Computed values

With a learned potential, harmonic, on a structure that the potential relaxed and DFT didn't, we obtain for Au2HfCl4F2 (space group Fmmm) a ratio of the lowest phonon gap's upper edge to its lower (1 if there is no gap) by a learned potential of 1.05, a zero-point energy by a learned potential of 33.9 meV per atom and a vibrational entropy at 298 K by a learned potential of 345.6 J/(mol K). Calculations on RbGaH2 (space group Cmcm) with a learned potential, harmonic, on a structure that the potential relaxed and DFT didn't yield a ratio of the lowest phonon gap's upper edge to its lower (1 if there is no gap) by a learned potential of 1.1, a zero-point energy by a learned potential of 98.5 meV per atom and a vibrational entropy at 298 K by a learned potential of 101.6 J/(mol K). Calculations on CsLi2Cl3 (space group Imm2) (element: Cs) with a learned potential, harmonic, on a structure that the potential relaxed and DFT didn't yield a ratio of the lowest phonon gap's upper edge to its lower (1 if there is no gap) by a learned potential of 1.43, a zero-point energy by a learned potential of 34.6 meV per atom, a vibrational entropy at 298 K by a learned potential of 211.2 J/(mol K), a mean frequency of Cs's vibrations by a learned potential of 56 cm⁻¹ and a root-mean-square displacement of Cs along one axis at 298 K by a learned potential of 0.163 Å. With PET-MAD, harmonic (on a structure that the potential relaxed and DFT didn't), we obtain for lanthanum nitride (LaN) (space group Fm-3m) a ratio of the lowest phonon gap's upper edge to its lower (1 if there is no gap) by a learned potential of 1, a zero-point energy by a learned potential of 38.1 meV per atom, a vibrational entropy at 298 K by a learned potential of 60.0 J/(mol K) and a harmonic heat capacity at 298 K by a learned potential of 45.2 J/(mol K). In experiments on LaN (cubic, Fm-3m), the standard entropy is 60.5 J/(mol K) (298 K).